MgCd$_{2}$Zn$_{3}$Se$_{6}$ in Cm by MACE-MPA-0+D3(BJ) (machine-learned potential) -> unit-cell volume (Z = 2) 606.2 Å³
Mg$_{2}$NiO$_{3}$ in P-3m1 by r2SCAN+U -> cell volume 55.44 Å³, number of formula units Z 1
TiMoPtAl5 in Pmm2 by HISS -> unit-cell volume 119.4 Å³, number of formula units Z 1
NiPtCu$_{2}$ in C2/m by r²SCAN -> cell volume (8 atoms) 99.67 Å³
PaScCl₆ in C2/m, no. 12 by r2SCAN+rVV10 -> volume of the conventional unit cell (16 atoms) 436.8 Å³, volume per atom 27.30 Å³
CsInTlBi in R3m by LDA -> cell volume (hexagonal axes, 12 atoms) 448.3 Å³, volume per atom 37.36 Å³
ZrPtSi$_{2}$ in Pmn2$_{1}$ by MACE-MPA-0 (machine-learned potential) -> volume of the unit cell 125.7 Å³, number of formula units Z 2, volume per atom 15.72 Å³
NaAgCdGeSe$_{4}$ in I-4 by r²SCAN -> conventional cell volume 439.1 Å³, number of atoms in the cell 16, volume per atom 27.45 Å³